When o-ScRuSi is calculated with DFT-PBEsol, the unit-cell volume is 188.0 Å³, the number of formula units Z is 4 and the volume per atom is 15.67 Å³.
When In1 Mg2 N1 (R3̄m, #166) is calculated with DFT-PBEsol, the unit-cell volume (hexagonal axes, 12 atoms) is 201.6 Å³.
When Ga2 In1 Pd3 Rh3 Zn3 (Cmm2, #35) is calculated with HSEsol, the unit-cell volume (Z = 2) is 334.4 Å³.
When N1 Na1 Se3 (R3̄c, #167) is calculated with DFT-PBEsol, the unit-cell volume (hexagonal axes) is 774.4 Å³, the number of formula units Z is 6 and the volume per atom is 25.81 Å³.
When Ba1 Cu1 O2 (C2, #5) is calculated with r2SCAN+U, the unit-cell volume (24 atoms) is 436.8 Å³.
When As1 In4 N1 P2 (I4̄2m, #121) is calculated with DFT-r2SCAN, the unit-cell volume is 748.0 Å³ and the number of formula units Z is 4.
We ran DFT-r2SCAN on RhPdIn2 (Pm-3m) and found that its unit-cell volume is 271.1 Å³ and its number of atoms in the cell is 16.
When Al6 Co1 Zn2 (P6̄2m, #189) is calculated with DFT (LDA), the unit-cell volume (Z = 1) is 130.1 Å³ and the volume per atom is 14.45 Å³.
When Ca2HgPb (Fm-3m) is calculated with DFT-PBEsol, the unit-cell volume (Z = 4) is 439.2 Å³.
When MgAg4 (I4/m) is calculated with DFT-r2SCAN, the unit-cell volume (Z = 2) is 174.1 Å³.
We ran DFT-HSE06 on Li1 Na1 O6 Sn1 Te1 (R3, #146) and found that its unit-cell volume (hexagonal axes) is 330.0 Å³ and its number of atoms in the cell is 30.
We ran DFT (LDA) on Ag2 Al1 Y1 (Fm3̄m, #225) and found that its unit-cell volume (Z = 4) is 295.1 Å³.
When Hf1 Zr2 (P6/mmm, #191) is calculated with DFT-PBEsol, the unit-cell volume is 65.48 Å³, the number of formula units Z is 1 and the volume per atom is 21.83 Å³.
When Ni7SnB16O32 (C2) is calculated with r2SCAN+U, the unit-cell volume is 898.2 Å³, the number of formula units Z is 2 and the volume per atom is 8.020 Å³.
We ran PET-OMAD-S (machine-learned potential) on Ir3 S2 (R32, #155) and found that its unit-cell volume (hexagonal axes) is 235.5 Å³, its number of formula units Z is 3 and its volume per atom is 15.70 Å³.
We ran DFT (LDA) on SnHf2MoS8 (P3m1) and found that its unit-cell volume (Z = 1) is 236.4 Å³.
We ran DFT-r2SCAN on Ti2V3Tc4 (P-3m1) and found that its unit-cell volume (Z = 1) is 127.1 Å³.
When P4 Th2 Y3 (P3̄m1, #164) is calculated with r2SCAN+rVV10, the unit-cell volume (Z = 1) is 224.3 Å³.
We ran PET-OMat-S (machine-learned potential) on B2 Ta1 V1 (R3̄m, #166) and found that its unit-cell volume (hexagonal axes, 12 atoms) is 132.0 Å³.
When ruarsite (RuAsS) is calculated with HSE06+D3, the unit-cell volume is 184.7 Å³ and the number of formula units Z is 4.
When D019 Mg₃Cd is calculated with PBE0, the unit-cell volume is 174.6 Å³ and the number of atoms in the cell is 8.
We ran DFT-r2SCAN on Ba1 Ir1 Rh1 Zn1 (R3m, #160) and found that its unit-cell volume (hexagonal axes, 12 atoms) is 280.2 Å³.
We ran DFT (LDA) on Br2 Cl1 H1 Rb4 (P2/m, #10) and found that its unit-cell volume (Z = 1) is 265.6 Å³.
When F6 In2 Mn1 Zn1 (Fm3̄m, #225) is calculated with MACE-MPA-0 (machine-learned potential), the unit-cell volume is 622.8 Å³ and the number of formula units Z is 4.
We ran DFT-PBEsol on Al1 Co1 Li1 Nb1 (F4̄3m, #216) and found that its unit-cell volume is 204.5 Å³ and its number of atoms in the cell is 16.
We ran mBEEF on In1 Sc2 Te1 (R3m, #160) and found that its unit-cell volume (hexagonal axes) is 304.4 Å³, its number of formula units Z is 3 and its volume per atom is 25.37 Å³.
When S1 Zr2 (P6₃/mmc, #194) is calculated with r2SCAN-L, the unit-cell volume is 122.5 Å³ and the number of formula units Z is 2.
We ran r2SCAN+D3 on F5 P1 (P6₃/mmc, #194) and found that its unit-cell volume is 154.7 Å³ and its number of formula units Z is 2.
When Ac1 B1 N2 (R3̄c, #167) is calculated with r2SCAN+rVV10, the unit-cell volume (hexagonal axes, 72 atoms) is 1016 Å³.
When Au6 Ca2 Li1 Mg3 (Cmmm, #65) is calculated with OFR2, the unit-cell volume (Z = 2) is 455.1 Å³.
When Mg5 Pd1 Rh2 (Immm, #71) is calculated with DFT-r2SCAN, the unit-cell volume (Z = 2) is 258.2 Å³.
When bunsenite (NiO) is calculated with SevenNet-0 (machine-learned potential) (remark: not the ground state), the unit-cell volume (Z = 4) is 75.29 Å³.